Formula, Space group, Functional, Remark, Result
Zr3GeO8, I-42m, DFT-r2SCAN, -, unit cell volume 264.0 Å³; number of atoms in the cell 24; volume per atom 11.00 Å³
TiAu3, Pm-3m, DFT-r2SCAN, -, unit cell volume 70.08 Å³; number of atoms in the cell 4
RbBiFe2O5, P2/c, r2SCAN+U, -, unit cell volume 275.6 Å³; number of formula units Z 2
V2Mn3CoSn2, R3m, optB88-vdW, -, unit cell volume (hexagonal axes) 321.8 Å³; number of formula units Z 3; volume per atom 13.41 Å³
KAsSe2, Ama2, r2SCAN+rVV10, -, unit cell volume 534.4 Å³; number of formula units Z 4; volume per atom 33.40 Å³
rutile SnO2, P42/mnm, DFT (LDA), -, unit cell volume (Z = 2) 73.13 Å³
WMo2, I4/mmm, DFT-PBEsol, -, unit cell volume (6 atoms) 92.81 Å³
Ca6PdBi2, P-62m, r2SCAN+rVV10, -, unit cell volume 276.4 Å³; number of formula units Z 1
CaB6N6Cl2, P3, r2SCAN+rVV10, -, unit cell volume (Z = 1) 200.7 Å³
FrLiHgSe2, I-4m2, PET-MAD-S 1.6 (machine-learned potential), -, unit cell volume (10 atoms) 302.9 Å³; volume per atom 30.29 Å³
potassium azide, R-3m, DFT-PBEsol, -, "unit cell volume (hexagonal axes, Z = 3) 241.9 Å³"
plumboselite (Pb3O2(SeO3)), -, DFT-PBE, -, unit cell volume 719.6 Å³; number of formula units Z 4; volume per atom 19.99 Å³
PbSnSSe, C2/m, DFT-r2SCAN, -, unit cell volume (Z = 4) 431.5 Å³
Y3SbAsSe, C2, DFT-PBEsol, -, unit cell volume (12 atoms) 302.1 Å³; volume per atom 25.18 Å³
CoAgSn2, Pmn21, DFT-PBE, -, unit cell volume (8 atoms) 160.0 Å³
BeCuAuSiSe4, I-4, PET-OMAD-S (machine-learned potential), -, unit cell volume 328.4 Å³; number of formula units Z 2
cesium hexafluoroiodate(V), R-3, vdW-DF-cx, -, "unit cell volume (hexagonal axes, 24 atoms) 474.0 Å³; volume per atom 19.75 Å³"
Au2VCS, P-6m2, SevenNet-0 (machine-learned potential), doubtful: it relaxed to a cell whose proportions differ from the given one's by over 8%, unit cell volume 84.59 Å³; number of formula units Z 1
MnZn2As2, P-3m1, r2SCAN+rVV10, -, unit cell volume (5 atoms) 91.75 Å³; volume per atom 18.35 Å³
Tl2SnF6, P-3m1, DFT-PBEsol, -, unit cell volume 151.2 Å³; number of formula units Z 1
MgCd2Hg2S5, Imm2, DFT-r2SCAN, -, unit cell volume 501.3 Å³; number of formula units Z 2; volume per atom 25.06 Å³
Zn2Hg2SSe2Te, Pmm2, PET-OMAD-S (machine-learned potential), -, unit cell volume 206.4 Å³; number of formula units Z 1
disodium cyanamide, C2/m, DFT-r2SCAN, -, unit cell volume (10 atoms) 127.8 Å³
ZrCo4Ge6, I-42m, DFT-PBEsol, -, unit cell volume 318.8 Å³; number of atoms in the cell 22; volume per atom 14.49 Å³
BaLaI5, C2/c, DFT-r2SCAN, -, unit cell volume (28 atoms) 1150 Å³
YCu3Zn2, Cmmm, DFT-r2SCAN, -, unit cell volume 183.2 Å³; number of formula units Z 2
ordered In0.5Ga0.5S0.5Se0.5, Cm, r2SCAN+D3(BJ), -, unit cell volume (8 atoms) 190.2 Å³
YZrRu6B4, Pmmm, DFT-r2SCAN, -, unit cell volume (12 atoms) 154.0 Å³
VHf, Pm-3m, DFT-PBEsol, not the ground state, unit cell volume (Z = 1) 34.65 Å³
Zn2CdHgSe4, I-42m, MS-PBEl, -, unit cell volume 419.7 Å³; number of formula units Z 2
Sr3PbTe4, P4/mmm, TM, -, unit cell volume 288.8 Å³; number of atoms in the cell 8
Ba3BPO3, P6_3/mmc, DFT-r2SCAN, -, unit cell volume (Z = 2) 358.6 Å³